Simulation summary

- MgCu3B (space group Amm2): MACE-MPA-0 (machine-learned potential) conventional cell volume (10 atoms) 126.7 Å³, volume per atom 12.67 Å³
- Y2HfN3 (space group P-3m1): r²SCAN+SOC unit cell volume 80.48 Å³, number of atoms in the cell 6